Formula, Space group, Theory, Result
potassium bismuth scandium telluride (K₂BiScTe₄), "P2/m, monoclinic", r2SCAN+rVV10, Cv(50 K) 104.8 J/(mol K); Cv(100 K) 164.0 J/(mol K); Cv(200 K) 189.6 J/(mol K); Cv(298 K) 194.4 J/(mol K); Cv(600 K) 198.4 J/(mol K); Cv(1000 K) 199.2 J/(mol K)
crystalline Cu₂Sb, -, r2SCAN, volume change on formation from the elements -11.1 %; formation enthalpy 8.58 kJ/mol; energy with respect to the most stable combination of other phases 8.7 kJ/mol; Young's modulus (Y) 108 GPa; bulk elastic modulus 102 GPa; polycrystalline shear modulus 41 GPa
V-Mn-Ir-Ni compound VMnIrNi, "Pmmm, orthorhombic", PBEsol+DMFT, Sommerfeld parameter γ 24.220 mJ/(mol K²)
lanthanum niobium oxide (La₅Nb₂O₁₂), "C2/m, monoclinic", PBEsol+DMFT, Sommerfeld parameter γ 6.71 mJ/(mol K²)
Ba-Eu-Ag compound BaEuAg₂, "Pmn2₁, orthorhombic", r2SCAN, energy above hull (E_hull) 15 meV atom⁻¹; cohesive energy Ec 2.76 eV/atom; D(EF) 0.65 per eV per atom; unrenormalised electronic heat capacity coefficient 6.08 mJ/(mol K²); D_calc 6.48 g/cm3
Hf3SnC, Cmcm, r2SCAN, energy above hull (E_hull) 0.0 meV atom⁻¹; cohesive energy Ec 6.71 eV/atom; D(EF) 0.41 per eV per atom; unrenormalised electronic heat capacity coefficient 4.90 mJ/(mol K²); D_calc 12.17 g/cm3; DFT+SOC formation energy -0.722 eV/atom
Co-Ni compound CoNi₄, "R3̄m, rhombohedral", r2SCAN, Cv(50 K) 17.0 J/(mol K); Cv(100 K) 63.5 J/(mol K); Cv(200 K) 103.5 J/(mol K); Cv(298 K) 114.5 J/(mol K); Cv(600 K) 122.0 J/(mol K); Cv(1000 K) 123.5 J/(mol K)
strontium calcium titanium sulfide (Sr₃Ca₃TiS₈), "R3̄m, rhombohedral", r2SCAN+rVV10, lattice vibrational entropy at 50 K 33 J/(mol K); lattice vibrational entropy at 100 K 129 J/(mol K); lattice vibrational entropy at 200 K 315 J/(mol K); lattice vibrational entropy at 298 K 447 J/(mol K); lattice vibrational entropy at 600 K 698 J/(mol K); lattice vibrational entropy at 1000 K 886 J/(mol K)
Ta-Mn-Ru compound Ta₂MnRu, "Fm3̄m, cubic", PBEsol+DMFT, Sommerfeld parameter γ 12.920 mJ/(mol K²)
titanium niobium germanide (TiNb₄Ge₃), "I4/mcm, tetragonal", r2SCAN, energy above hull (E_hull) 31 meV atom⁻¹; cohesive energy Ec 5.84 eV/atom; D(EF) 0.61 per eV per atom; unrenormalised electronic heat capacity coefficient 11.44 mJ/(mol K²); D_calc 8.07 g/cm3
barium ditelluride (BaTe2), "I4/mcm, tetragonal", r2SCAN+rVV10, Cv(50 K) 46.8 J/(mol K); Cv(100 K) 64.8 J/(mol K); Cv(200 K) 72.0 J/(mol K); Cv(298 K) 73.5 J/(mol K); Cv(600 K) 74.4 J/(mol K); Cv(1000 K) 74.7 J/(mol K)
CuBi with 1 of 12 Cu atoms replaced by Pd, -, r2SCAN, volume change on formation from the elements -7.19 %; formation enthalpy 0.0557 eV/atom; energy with respect to the most stable combination of other phases 0.081 eV/atom